{"formula": "BaSeI", "sg": "Immm, #71", "xc": "PBEsol+D3", "remark": "doubtful", "reciprocal of the direction-averaged inverse hole effective mass [m_e]": 2.098}
{"formula": "Mg2AuInS4", "sg": "I-42m, #121", "case": "under biaxial strain of +3% in the (001) plane", "xc": "HSE", "remark": "doubtful", "reciprocal of the direction-averaged inverse hole effective mass [m_e]": 2.794}